Zn<sub>4</sub>MgY (No. 191) / r2SCAN / magnetic moment per atom: 0.00 Bohr magnetons per atom
Ga<sub>4</sub>AgNi<sub>3</sub>La<sub>2</sub> (No. 115) / r2SCAN / g(E<sub>F</sub>): 0.73 per eV per atom
ordered Hg<sub>0.5</sub>Cd<sub>0.5</sub>S (No. 31), hydrogen interstitial (H<sub>i</sub>) / r²SCAN+rVV10 with HSE06 band edges / transition level ε(+1/0) measured from the VBM: 1.23 eV / transition level ε(+1/0) measured down from the CBM: 0.01 eV
amorphous hafnium lanthanum oxynitride (La/(Hf+La) = 0.3, N/(N+O) = 0.31) / r²SCAN+rVV10 (remark: a learned potential made the glass) / glass-limit thermal conductivity at 300 K from Cahill's formula: 0.79 W/mK / high-temperature limit of the Cahill-Pohl minimum thermal conductivity: 0.86 W/mK / longitudinal acoustic (LA) sound velocity v<sub>LA</sub>: 4.49 km s⁻¹ / shear-wave velocity V<sub>S</sub>: 2.33 km s⁻¹
Cd3Zn2Se3STe (Cm) / optB88-vdW / V/N: 27.7 Å^3/atom
tetragonal STO (No. 140), +1.2% shear deformation between [110] and [001] / PET-MAD-S 1.6 (machine-learned potential) / lowest optical-branch frequency at the BZ center (negative for an imaginary mode): -87.89 cm-1
Sr3GaO2 (Pmmn) / r2SCAN / enthalpy of formation: -2.10 eV/atom
Zn<sub>4</sub>RhNi<sub>2</sub> (No. 139) / r2SCAN / electric field gradient V<sub>zz</sub> at Ni: -1.41 ×10²¹ V/m² / asymmetry parameter of the electric field gradient at Ni: 0.48 / magnitude of the Ni quadrupole coupling constant: 5.54 MHz / highest ν<sub>NQR</sub>(Ni): 2.87 MHz / electric field gradient V<sub>zz</sub> at Rh: 2.39 ×10²¹ V/m² / asymmetry parameter of the electric field gradient at Rh: 0.00
TiRaF<sub>6</sub> (No. 166) / r2SCAN / electric field gradient V<sub>zz</sub> at Ra: 11.1 ×10²¹ V/m² / asymmetry parameter of the electric field gradient at Ra: 0.00 / electric field gradient V<sub>zz</sub> at Ti: -1.41 ×10²¹ V/m² / asymmetry parameter of the electric field gradient at Ti: 0.00 / magnitude of the Ti quadrupole coupling constant: 8.44 MHz / highest ν<sub>NQR</sub>(Ti): 1.81 MHz
In<sub>2</sub>Ba<sub>5</sub>P<sub>6</sub> (No. 55) / r²SCAN+rVV10 / electron density-of-states effective mass: 0.98 m_e / effective conduction band density of states (300 K): 2.4e+19 cm⁻³ / energy offset of the second conduction band from the first: 0.00 eV / m<sub>h</sub>: 0.86 m_e / effective hole mass for density of states calculations: 2.3 m_e / N<sub>v</sub> at 300 K: 8.8e+19 cm⁻³
Re<sub>2</sub>Sc (No. 194) / r2SCAN / plasma frequency along the a axis: 4.0 eV / plasma energy along the c axis: 4.8 eV
TiU<sub>3</sub>Ge<sub>5</sub> (No. 193) / PBEsol / current-weighted carrier mean free path ℓ (300 K): 3.3 nm / current spin polarization (majority spin positive): -1 %
BaSrAuN (Cmcm), at 300 K / r²SCAN+rVV10 / force from third-order IFCs as % of that from second-order IFCs at classical thermal displacements: 19 / 4ph percentage of the scattering rate of heat-carrying modes: 14 / 100 × κ<sub>C</sub>/(κ<sub>P</sub> + κ<sub>C</sub>): 11
Pnma LaAsTe(001)/Fm-3m CaS(100) / r²SCAN+rVV10 with HSE06 band edges / valence band offset of LaAsTe with respect to CaS: 2.05 eV / conduction band offset of LaAsTe with respect to CaS: -0.89 eV
KCuCO<sub>3</sub>F (No. 26) / r²SCAN+U / electric field gradient V<sub>zz</sub> at K: -1.95 ×10²¹ V/m² / asymmetry parameter of the electric field gradient at K: 0.66 / magnitude of the K quadrupole coupling constant: 2.85 MHz / highest ν<sub>NQR</sub>(K): 1.52 MHz / electric field gradient V<sub>zz</sub> at Cu: -16.4 ×10²¹ V/m² / asymmetry parameter of the electric field gradient at Cu: 0.33
La6Zn4AlSn (I4/mmm) / PBEsol / N(E) within ~0.4 eV of E<sub>F</sub>: 0.851 states/eV per atom
Hf4Co2IrCu (R-3m) / r²SCAN+SOC / orbital moment of Co for c-axis magnetisation: 0.071 Bohr magnetons / orbital moment of Cu for c-axis magnetisation: 0.010 Bohr magnetons / orbital contribution to the Co magnetic moment with spins oriented along the a axis: 0.070 Bohr magnetons / orbital contribution to the Cu magnetic moment with spins oriented along the a axis: 0.008 Bohr magnetons
InCuOTe (No. 129) / SCAN / N(E) within ~0.2 eV of E<sub>F</sub>: 0.324 states/eV per atom
AlCoGe (No. 129), silicon incorporated on the germanium sublattice (Si<sub>Ge</sub>), sublattice concentration 1/8 / r²SCAN+rVV10 / energy of substitution: -0.36 eV
AsTeSe<sub>3</sub> (No. 11) / r²SCAN+rVV10 / g(E<sub>F</sub>): 0.20 per eV per atom
Ni<sub>2</sub>ZnO<sub>4</sub> (No. 88) / r²SCAN+U / ⟨ω<sub>ph</sub>⟩: 383 cm-1 / equivalent Debye temperature for the first phonon frequency moment: 735 K / largest phonon band gap: 0 cm-1 / ZPE: 71.3 meV atom⁻¹ / gravimetric heat capacity at constant volume (298 K): 0.526 kJ/(kg K)
InLa<sub>3</sub>O<sub>6</sub> (No. 36), temperature: 600 K / r2SCAN / force from third-order IFCs as % of that from second-order IFCs at classical thermal displacements: 25 / 4ph percentage of the scattering rate of heat-carrying modes: 13 / 100 × κ<sub>C</sub>/(κ<sub>P</sub> + κ<sub>C</sub>): 30
P-3m1 Ta2C(0001) on Fm-3m BaO(100) / r²SCAN+rVV10 / minimum distance across the interface d<sub>min</sub>: 1.95 Å / dipole potential step across the interface: 4.14 eV
BaZn11 (I41/amd) / r2SCAN / Drude plasma energy ħΩ_p: 3.93 eV / rms Fermi velocity ⟨v_F²⟩^(1/2): 7.35 ×10⁵ m/s / resistivity–mean free path product (ρλ): 25.4 ×10⁻¹⁶ Ω m² / smallest intraband plasma frequency: 3.61 eV / plasma frequency along the direction where it is highest: 4.08 eV / ρλ product along the best axis: 23.6 ×10⁻¹⁶ Ω m²
NiZr<sub>2</sub>As (No. 38) / r2SCAN / electric field gradient V<sub>zz</sub> at Ni: -2.06 ×10²¹ V/m² / asymmetry parameter of the electric field gradient at Ni: 0.72 / magnitude of the Ni quadrupole coupling constant: 8.06 MHz / highest ν<sub>NQR</sub>(Ni): 4.37 MHz / electric field gradient V<sub>zz</sub> at As: -3.22 ×10²¹ V/m² / asymmetry parameter of the electric field gradient at As: 0.85
SnIn<sub>4</sub>La<sub>5</sub> (No. 123), tin-119 Mössbauer spectra / r2SCAN / tin isomer shift referenced to SnO<sub>2</sub> or CaSnO<sub>3</sub>: 2.00 mm/s / quadrupole splitting (QS) at the Sn site: -1.14 mm/s / electric field gradient V<sub>zz</sub> at Sn: 13.7 ×10²¹ V/m² / asymmetry parameter of the electric field gradient at Sn: 0.00
ilmenite-type silver bismuthate / r2SCAN / Drude plasma energy ħΩ_p: 0.77 eV / rms Fermi velocity ⟨v_F²⟩^(1/2): 1.52 ×10⁵ m/s / resistivity–mean free path product (ρλ): 191 ×10⁻¹⁶ Ω m² / smallest intraband plasma frequency: 0.75 eV / plasma frequency along the direction where it is highest: 0.79 eV / ρλ product along the best axis: 170 ×10⁻¹⁶ Ω m²
Al<sub>2</sub>In<sub>2</sub>Ba (No. 129) / r2SCAN / optical absorption per unit volume of a small spherical particle in water between 400 and 700 nm: 11 μm²/μm³ / optical absorption per unit volume of a small spherical particle in water between 700 and 1350 nm: 4.6 μm²/μm³
Cs2PdSe2 (Immm) / DD-r²SCANH / calculated band gap: 2.10 eV
AlPtLaO<sub>6</sub> (No. 149) / r2SCAN / per-axis rms displacement of La atoms from equilibrium at 298 K: 0.091 Å / per-axis rms displacement of Pt atoms from equilibrium at 298 K: 0.063 Å / per-axis rms displacement of Al atoms from equilibrium at 298 K: 0.076 Å / per-axis rms displacement of O atoms from equilibrium at 298 K: 0.092 Å
ZnPb<sub>2</sub>Se<sub>3</sub> (No. 9), keeping the Cd<sub>2</sub>ZnSe<sub>3</sub> lattice / HSE06 (remark: without LO-TO splitting) / ω<sub>max</sub>(Γ): 262 cm-1
ordered MgGa<sub>0.5</sub>Al<sub>1.5</sub>O<sub>4</sub> (No. 160) / AM05 / calculated largest eigenvalue gap in the neighborhood of the Fermi level: 3.595 eV / calculated highest occupied to lowest unoccupied eigenvalue gap: 3.595 eV